* Ga2SnPbSe2 in R3m: SCAN+rVV10 (remark: doubtful: the cells may differ in a second way, such as a distortion that only some of them made, so their differences needn't come from the stated change) average volume per atom 26.0 Å³/atom
* SiC(110) (F-43m) on Bi4Ge3O12(110): r2SCAN+rVV10 with HSE06 band edges valence band offset of SiC with respect to Bi4Ge3O12 1.67 eV
* FePt6Al in P4/mmm: r2SCAN formation enthalpy -0.51 eV atom⁻¹
* HfIrPtAu in Pmmm: optB88-vdW average volume per atom 16.7 Å³/atom
* ZrPt(111) surface in Cmcm: r2SCAN E_vac − EF 3.95 eV
* HfGa2 in I41/amd: r2SCAN plasma frequency 4.2 eV, ⟨v_F²⟩^(1/2) 0.63 ×10⁶ m/s, ħω_ln 14 meV, Allen–Dynes root-mean-square phonon frequency ω2 17 meV, λ⟨ω²⟩ 96 meV², phonon energy at which the cumulative electron-phonon coupling λ(ω) reaches half its total 14 meV
* V3GaN in Cmcm: PBEsol+DMFT at 600 K magnetic-ion contribution to the states at the poorer edge of the DMFT gap (0 if there is no gap or a wide band sets it) 0.00 %
* Sr2Sb2O5 in Pnma: r2SCAN (remark: without LO-TO splitting) maximum zone-center phonon frequency (no LO-TO splitting) 731 cm-1
* Ba2ZnSn in Fm-3m: r2SCAN interband ε2 at 3 eV 4.2, interband ε2 at 5 eV 4.4
* MnFe2 in Fd-3m, (210) surface: r2SCAN E_vac − EF 3.94 eV
* Sc4GaTe3 in Pm-3m: r2SCAN+rVV10 volumetric mass density 5.43 g/cm³, signed distance to the hull of all other phases (positive above) 98 meV/atom, cohesive energy 4.54 eV atom⁻¹, DOS at the Fermi level 0.40 per eV per atom
* NiPdV2O8 in P-3m1: r2SCAN+U paramagnetic Curie temperature θp 0.40 K